Q: What does DFT (PBEsol) give for spinel ZnGa2O4 [Fd-3m]?
A: The volume is 10.4 Å³ per atom.

Q: What does PET-OMAD-S (machine-learned potential) give for Li8Se3S [Pm-3m]?
A: The volume is 16.9 Å³ per atom.

Task: estimate the r2SCAN+rVV10 result for Br1 Cl1 Cr2 Se2 [Pmm2].
Answer: volume 22.5 Å³ per atom

Task: estimate the DFT (PBE) result for Ti2TaNb2Ru5 [R-3m].
Answer: volume 15.5 Å³ per atom